First-principles data

## ScBi3As4 (scandium bismuth arsenide) in Pm
r2SCAN+rVV10 results
unit cell volume: 2100 Å³
number of formula units Z: 10

## PtSn4 intermetallic in Ccce
r2SCAN results
unit cell volume (Z = 4): 479.0 Å³

## IrPO2F6 in Cmmm
HSE06+D3 results
unit cell volume: 270.9 Å³
number of formula units Z: 2

## Y2TaNbO8 (yttrium tantalum niobium oxide) in P2
LDA results
unit cell volume (12 atoms): 140.9 Å³

## Cs4ZnAsP in R3m
r2SCANh results
unit cell volume (hexagonal axes, 21 atoms): 935.1 Å³
volume per atom: 44.53 Å³

## orthorhombic MgSiN2 in Pna21
MACE-MPA-0 (machine-learned potential) results
unit cell volume (16 atoms): 173.8 Å³

## CaScAu4Al2 intermetallic in R-3m
r2SCAN results
unit cell volume (hexagonal axes, Z = 3): 461.8 Å³
volume per atom: 19.24 Å³

## TaPt intermetallic in Pmma
TM results
unit cell volume: 64.11 Å³
number of atoms in the cell: 4

## HfNi2Si2 (hafnium nickel silicide) in I4/mmm
SevenNet-0 (machine-learned potential) results
unit cell volume: 135.9 Å³
number of atoms in the cell: 10

## Cd3Se2Te in Imm2
Stillinger-Weber (force field) results
unit cell volume (12 atoms): 355.9 Å³

## VMnOsSi (vanadium manganese osmium silicide) in F-43m
r2SCAN results
unit cell volume: 194.2 Å³
number of atoms in the cell: 16

## La4Ir intermetallic in I4_1/amd
PBEsol results
unit cell volume (20 atoms): 658.6 Å³
volume per atom: 32.93 Å³

## chalcopyrite cadmium germanium diarsenide
LDA results
unit cell volume: 389.3 Å³
number of atoms in the cell: 16

## C20H8O2 in P21/c
rVV10 results
unit cell volume (60 atoms): 568.8 Å³
volume per atom: 9.481 Å³

## Mg5S4Te in I4/m
LDA results
unit cell volume: 380.0 Å³
number of formula units Z: 2

## SrAl2ThO6 in P4/mmm
r2SCAN results
unit cell volume (Z = 1): 107.0 Å³
volume per atom: 10.70 Å³